At the HSE06+SOC level, Cu2MgSiTeSe3 (space group Cm) shows an intrinsic conductivity per unit relaxation time (σ/τ) along the best-conducting principal axis at T = 900 K of 0.00015 ×10¹⁸ per Ω m s, an undoped electrical conductivity over relaxation time along the second principal axis at 900 K of 0.00011 ×10¹⁸ per Ω m s and a σ3/τ (undoped, 900 K) of 8.4e-05 ×10¹⁸ per Ω m s. According to r²SCAN+SOC, KC3O4N3 (space group C2/m) (remark: The undoped crystal's own electrons and holes change the coefficient by 10 μV/K or more up to 10¹⁸ per cm³ at 900 K, and the second set's often at heavier doping and lower temperature too. Those values hang on the gap, and on giving electrons and holes the same relaxation time. r2SCAN usually makes a gap too narrow. HSE06 gives these bands a gap of 1.61 eV) has a ratio of electrical conductivity to relaxation time at 600 K without doping of 0.00013 ×10¹⁸ per Ω m s and a ratio of electrical conductivity to relaxation time at 900 K without doping of 0.0075 ×10¹⁸ per Ω m s. At the r²SCAN+SOC level, Sr5Sn3 (space group I4/mcm) (remark: The undoped crystal's own electrons and holes change the coefficient by 10 μV/K or more up to 10²¹ per cm³ at 300 K, up to 10²¹ at 600 K and up to 10²¹ at 900 K, and the second set's often at heavier doping and lower temperature too. Those values, of which some even have their sign reversed, hang on the overlap, and on giving electrons and holes the same relaxation time. r2SCAN can close a real gap. HSE06 gives these bands no gap) shows a ratio of electrical conductivity to relaxation time at 300 K without doping of 7.3 ×10¹⁸ per Ω m s, a ratio of electrical conductivity to relaxation time at 600 K without doping of 12 ×10¹⁸ per Ω m s and a ratio of electrical conductivity to relaxation time at 900 K without doping of 17 ×10¹⁸ per Ω m s. According to r²SCAN+SOC, 3R-calcium digermanide (remark: The undoped crystal's own electrons and holes change the coefficient by 10 μV/K or more up to 10²⁰ per cm³ at 300 K, up to 10²⁰ at 600 K and up to 10²⁰ at 900 K, and the second set's often at heavier doping and lower temperature too. Those values, of which some even have their sign reversed, hang on the overlap, and on giving electrons and holes the same relaxation time. r2SCAN can close a real gap) has a ratio of electrical conductivity to relaxation time at 300 K without doping of 71 ×10¹⁸ per Ω m s, a ratio of electrical conductivity to relaxation time at 600 K without doping of 72 ×10¹⁸ per Ω m s and a ratio of electrical conductivity to relaxation time at 900 K without doping of 74 ×10¹⁸ per Ω m s. According to r²SCAN+SOC, TeSe2 (space group R-3m) (remark: The undoped crystal's own electrons and holes change the coefficient by 10 μV/K or more up to 10¹⁹ per cm³ at 300 K, up to 10²⁰ at 600 K and up to 10²⁰ at 900 K, and the second set's often at heavier doping and lower temperature too. Those values, of which some even have their sign reversed, hang on the gap, and on giving electrons and holes the same relaxation time. r2SCAN usually makes a gap too narrow. HSE06 gives these bands a gap of 0.32 eV) has an undoped electrical conductivity over relaxation time along the a axis at 300 K of 0.14 ×10¹⁸ per Ω m s, an undoped electrical conductivity over relaxation time along the a axis at 600 K of 1.5 ×10¹⁸ per Ω m s, an undoped electrical conductivity over relaxation time along the a axis at 900 K of 4.1 ×10¹⁸ per Ω m s, a relaxation-time-normalized electrical conductivity of the undoped crystal parallel to the c axis at 300 K of 0.051 ×10¹⁸ per Ω m s, a relaxation-time-normalized electrical conductivity of the undoped crystal parallel to the c axis at 600 K of 0.50 ×10¹⁸ per Ω m s and a relaxation-time-normalized electrical conductivity of the undoped crystal parallel to the c axis at 900 K of 1.3 ×10¹⁸ per Ω m s. At the HSE06+SOC level, SbAsTeSe2 (space group R3m) shows an undoped electrical conductivity over relaxation time along the a axis at 300 K of 0.0016 ×10¹⁸ per Ω m s, an undoped electrical conductivity over relaxation time along the a axis at 600 K of 0.13 ×10¹⁸ per Ω m s, an undoped electrical conductivity over relaxation time along the a axis at 900 K of 0.86 ×10¹⁸ per Ω m s, a relaxation-time-normalized electrical conductivity of the undoped crystal parallel to the c axis at 300 K of 0.00083 ×10¹⁸ per Ω m s, a relaxation-time-normalized electrical conductivity of the undoped crystal parallel to the c axis at 600 K of 0.055 ×10¹⁸ per Ω m s and a relaxation-time-normalized electrical conductivity of the undoped crystal parallel to the c axis at 900 K of 0.34 ×10¹⁸ per Ω m s. According to HSE06+SOC, CdSnGeAsP (space group P1) has a σ3/τ (undoped, 300 K) of 0.37 ×10¹⁸ per Ω m s, a σ3/τ (undoped, 600 K) of 1.6 ×10¹⁸ per Ω m s and a σ3/τ (undoped, 900 K) of 3.7 ×10¹⁸ per Ω m s. According to r²SCAN+SOC, Sr2BiInO6 (space group P2_1/c) has an intrinsic conductivity per unit relaxation time (σ/τ) along the best-conducting principal axis at T = 900 K of 0.0012 ×10¹⁸ per Ω m s and a σ3/τ (undoped, 900 K) of 0.00086 ×10¹⁸ per Ω m s. At the HSE06+SOC level, Sb2Se2S (space group R3m) shows an undoped electrical conductivity over relaxation time along the a axis at 300 K of 3e-05 ×10¹⁸ per Ω m s, an undoped electrical conductivity over relaxation time along the a axis at 600 K of 0.022 ×10¹⁸ per Ω m s, an undoped electrical conductivity over relaxation time along the a axis at 900 K of 0.29 ×10¹⁸ per Ω m s, a relaxation-time-normalized electrical conductivity of the undoped crystal parallel to the c axis at 300 K of 1.4e-05 ×10¹⁸ per Ω m s, a relaxation-time-normalized electrical conductivity of the undoped crystal parallel to the c axis at 600 K of 0.0083 ×10¹⁸ per Ω m s and a relaxation-time-normalized electrical conductivity of the undoped crystal parallel to the c axis at 900 K of 0.10 ×10¹⁸ per Ω m s. At the r²SCAN+SOC level, Hg2Cd2ZnTe5 (space group I-4m2) (remark: The undoped crystal's own electrons and holes change the coefficient by 10 μV/K or more up to 10¹⁹ per cm³ at 600 K and up to 10¹⁹ at 900 K, and the second set's often at heavier doping and lower temperature too. Those values, of which some even have their sign reversed, hang on the gap, and on giving electrons and holes the same relaxation time. r2SCAN usually makes a gap too narrow. HSE06 gives these bands a gap of 0.60 eV) shows an undoped electrical conductivity over relaxation time along the a axis at 300 K of 0.0061 ×10¹⁸ per Ω m s, an undoped electrical conductivity over relaxation time along the a axis at 600 K of 0.20 ×10¹⁸ per Ω m s, an undoped electrical conductivity over relaxation time along the a axis at 900 K of 0.73 ×10¹⁸ per Ω m s, a relaxation-time-normalized electrical conductivity of the undoped crystal parallel to the c axis at 300 K of 0.0052 ×10¹⁸ per Ω m s, a relaxation-time-normalized electrical conductivity of the undoped crystal parallel to the c axis at 600 K of 0.17 ×10¹⁸ per Ω m s and a relaxation-time-normalized electrical conductivity of the undoped crystal parallel to the c axis at 900 K of 0.61 ×10¹⁸ per Ω m s. At the HSE06+SOC level, Sr4As2O (space group I4/mmm) shows a ratio of electrical conductivity to relaxation time at 900 K without doping of 0.00011 ×10¹⁸ per Ω m s. At the HSE06+SOC level, CdIn4P4Se (space group R3m) shows an undoped electrical conductivity over relaxation time along the a axis at 900 K of 0.0022 ×10¹⁸ per Ω m s and a relaxation-time-normalized electrical conductivity of the undoped crystal parallel to the c axis at 900 K of 0.0019 ×10¹⁸ per Ω m s. According to r²SCAN+SOC, ZnCo2Se4 (space group Fd-3m) (remark: The undoped crystal's own electrons and holes change the coefficient by 10 μV/K or more up to 10¹⁸ per cm³ at 300 K, up to 10²⁰ at 600 K and up to 10²⁰ at 900 K, and the second set's often at heavier doping and lower temperature too. Those values, of which some even have their sign reversed, hang on the gap, and on giving electrons and holes the same relaxation time. r2SCAN usually makes a gap too narrow. HSE06 gives these bands a gap of 0.91 eV) has a ratio of electrical conductivity to relaxation time at 300 K without doping of 0.0073 ×10¹⁸ per Ω m s, a ratio of electrical conductivity to relaxation time at 600 K without doping of 0.52 ×10¹⁸ per Ω m s and a ratio of electrical conductivity to relaxation time at 900 K without doping of 2.7 ×10¹⁸ per Ω m s. According to r²SCAN+SOC, Cu3AuS2 (space group P1) (remark: The undoped crystal's own electrons and holes change the coefficient by 10 μV/K or more up to 10¹⁸ per cm³ at 600 K and up to 10¹⁹ at 900 K, and the second set's often at heavier doping and lower temperature too. Those values, of which some even have their sign reversed, hang on the gap, and on giving electrons and holes the same relaxation time. r2SCAN usually makes a gap too narrow. HSE06 gives these bands a gap of 1.12 eV) has a ratio of electrical conductivity to relaxation time at 300 K without doping of 0.00011 ×10¹⁸ per Ω m s, a ratio of electrical conductivity to relaxation time at 600 K without doping of 0.038 ×10¹⁸ per Ω m s and a ratio of electrical conductivity to relaxation time at 900 K without doping of 0.36 ×10¹⁸ per Ω m s. According to r²SCAN+SOC, CaSn2O4 (space group Imma) has a ratio of electrical conductivity to relaxation time at 900 K without doping of 8.7e-05 ×10¹⁸ per Ω m s. According to r²SCAN+SOC, rhombohedral silver bismuth selenide (space group R-3m) (remark: The undoped crystal's own electrons and holes change the coefficient by 10 μV/K or more up to 10¹⁸ per cm³ at 300 K, up to 10¹⁹ at 600 K and up to 10²⁰ at 900 K, and the second set's often at heavier doping and lower temperature too. Those values hang on the gap, and on giving electrons and holes the same relaxation time. r2SCAN usually makes a gap too narrow. HSE06 gives these bands a gap of 0.38 eV) has an undoped electrical conductivity over relaxation time along the a axis at 300 K of 0.045 ×10¹⁸ per Ω m s, an undoped electrical conductivity over relaxation time along the a axis at 600 K of 1.4 ×10¹⁸ per Ω m s, an undoped electrical conductivity over relaxation time along the a axis at 900 K of 5.7 ×10¹⁸ per Ω m s, a relaxation-time-normalized electrical conductivity of the undoped crystal parallel to the c axis at 300 K of 0.023 ×10¹⁸ per Ω m s, a relaxation-time-normalized electrical conductivity of the undoped crystal parallel to the c axis at 600 K of 0.69 ×10¹⁸ per Ω m s and a relaxation-time-normalized electrical conductivity of the undoped crystal parallel to the c axis at 900 K of 3.1 ×10¹⁸ per Ω m s. At the r²SCAN+SOC level, Sr5As2P6 (space group C2/m) (remark: The undoped crystal's own electrons and holes change the coefficient by 10 μV/K or more up to 10¹⁸ per cm³ at 900 K, and the second set's often at heavier doping and lower temperature too. Those values hang on the gap, and on giving electrons and holes the same relaxation time. r2SCAN usually makes a gap too narrow. HSE06 gives these bands a gap of 1.70 eV) shows a ratio of electrical conductivity to relaxation time at 900 K without doping of 0.0032 ×10¹⁸ per Ω m s. According to r²SCAN+SOC, Li4SrP2 (space group R-3m) has a ratio of electrical conductivity to relaxation time at 900 K without doping of 0.0025 ×10¹⁸ per Ω m s. According to r²SCAN+SOC, Cd4TeS3 (space group R3m) (remark: The undoped crystal's own electrons and holes change the coefficient by 10 μV/K or more up to 10¹⁹ per cm³ at 300 K, up to 10¹⁹ at 600 K and up to 10²⁰ at 900 K, and the second set's often at heavier doping and lower temperature too. Those values, of which some even have their sign reversed, hang on the gap, and on giving electrons and holes the same relaxation time. r2SCAN usually makes a gap too narrow. HSE06 gives these bands a gap of 0.37 eV) has a ratio of electrical conductivity to relaxation time at 300 K without doping of 0.49 ×10¹⁸ per Ω m s, a ratio of electrical conductivity to relaxation time at 600 K without doping of 1.4 ×10¹⁸ per Ω m s and a ratio of electrical conductivity to relaxation time at 900 K without doping of 2.6 ×10¹⁸ per Ω m s. According to r²SCAN+SOC, CdZn2Se3 (space group Cc) has an intrinsic conductivity per unit relaxation time (σ/τ) along the best-conducting principal axis at T = 900 K of 0.00070 ×10¹⁸ per Ω m s, an undoped electrical conductivity over relaxation time along the second principal axis at 900 K of 0.00069 ×10¹⁸ per Ω m s and a σ3/τ (undoped, 900 K) of 0.00068 ×10¹⁸ per Ω m s. At the r²SCAN+SOC level, CdZnSi2P4 (space group I-4) shows a ratio of electrical conductivity to relaxation time at 900 K without doping of 0.00025 ×10¹⁸ per Ω m s. According to r²SCAN+SOC, Ce(AsO4)F (space group Pnma) has a ratio of electrical conductivity to relaxation time at 900 K without doping of 0.00020 ×10¹⁸ per Ω m s. At the HSE06+SOC level, Ag5(AsO4)F2 (space group Amm2) shows a ratio of electrical conductivity to relaxation time at 600 K without doping of 0.00014 ×10¹⁸ per Ω m s and a ratio of electrical conductivity to relaxation time at 900 K without doping of 0.0094 ×10¹⁸ per Ω m s. At the r²SCAN+SOC level, Y3CuSnS7 (space group P63) shows an undoped electrical conductivity over relaxation time along the a axis at 900 K of 5.6e-05 ×10¹⁸ per Ω m s and a relaxation-time-normalized electrical conductivity of the undoped crystal parallel to the c axis at 900 K of 0.00020 ×10¹⁸ per Ω m s. According to r²SCAN+SOC, BeSiAsP (space group I2_12_12_1) has a ratio of electrical conductivity to relaxation time at 600 K without doping of 9.6e-05 ×10¹⁸ per Ω m s and a ratio of electrical conductivity to relaxation time at 900 K without doping of 0.0072 ×10¹⁸ per Ω m s. According to HSE06+SOC, epsilon-silver vanadium oxide has a ratio of electrical conductivity to relaxation time at 900 K without doping of 0.00013 ×10¹⁸ per Ω m s. At the r²SCAN+SOC level, Sb2AsS2 (space group C2/m) (remark: The undoped crystal's own electrons and holes change the coefficient by 10 μV/K or more up to 10¹⁸ per cm³ at 600 K and up to 10¹⁹ at 900 K, and the second set's often at heavier doping and lower temperature too. Those values, of which some even have their sign reversed, hang on the gap, and on giving electrons and holes the same relaxation time. r2SCAN usually makes a gap too narrow. HSE06 gives these bands a gap of 0.59 eV) shows a σ3/τ (undoped, 300 K) of 0.00069 ×10¹⁸ per Ω m s, a σ3/τ (undoped, 600 K) of 0.054 ×10¹⁸ per Ω m s and a σ3/τ (undoped, 900 K) of 0.32 ×10¹⁸ per Ω m s. At the HSE06+SOC level, zinc-blende GeSi shows a ratio of electrical conductivity to relaxation time at 600 K without doping of 0.00043 ×10¹⁸ per Ω m s and a ratio of electrical conductivity to relaxation time at 900 K without doping of 0.024 ×10¹⁸ per Ω m s. According to HSE06+SOC, LaMgCuP2 (space group P3m1) has an undoped electrical conductivity over relaxation time along the a axis at 600 K of 0.00046 ×10¹⁸ per Ω m s, an undoped electrical conductivity over relaxation time along the a axis at 900 K of 0.026 ×10¹⁸ per Ω m s, a relaxation-time-normalized electrical conductivity of the undoped crystal parallel to the c axis at 600 K of 0.00027 ×10¹⁸ per Ω m s and a relaxation-time-normalized electrical conductivity of the undoped crystal parallel to the c axis at 900 K of 0.014 ×10¹⁸ per Ω m s. At the r²SCAN+SOC level, Ca2PtO4 (space group Cmmm) shows an undoped electrical conductivity over relaxation time along the a axis at 900 K of 0.00021 ×10¹⁸ per Ω m s, an undoped conductivity σ along lattice vector b divided by scattering time τ at 900 K of 0.00022 ×10¹⁸ per Ω m s and a relaxation-time-normalized electrical conductivity of the undoped crystal parallel to the c axis at 900 K of 0.00047 ×10¹⁸ per Ω m s. According to r²SCAN+SOC, Ba4P2O (space group Cmce) (remark: The undoped crystal's own electrons and holes change the coefficient by 10 μV/K or more up to 10¹⁸ per cm³ at 900 K, and the second set's often at heavier doping and lower temperature too. Those values hang on the gap, and on giving electrons and holes the same relaxation time. r2SCAN usually makes a gap too narrow. HSE06 gives these bands a gap of 1.58 eV) has a ratio of electrical conductivity to relaxation time at 900 K without doping of 0.0047 ×10¹⁸ per Ω m s. According to r²SCAN+SOC, Ba2BiO4 (space group P1) (remark: The undoped crystal's own electrons and holes change the coefficient by 10 μV/K or more up to 10¹⁹ per cm³ at 300 K, up to 10²⁰ at 600 K and up to 10²⁰ at 900 K, and the second set's often at heavier doping and lower temperature too. Those values, of which some even have their sign reversed, hang on the gap, and on giving electrons and holes the same relaxation time. r2SCAN usually makes a gap too narrow. HSE06 gives these bands a gap of 0.59 eV) has a ratio of electrical conductivity to relaxation time at 300 K without doping of 0.075 ×10¹⁸ per Ω m s, a ratio of electrical conductivity to relaxation time at 600 K without doping of 1.4 ×10¹⁸ per Ω m s and a ratio of electrical conductivity to relaxation time at 900 K without doping of 4.5 ×10¹⁸ per Ω m s.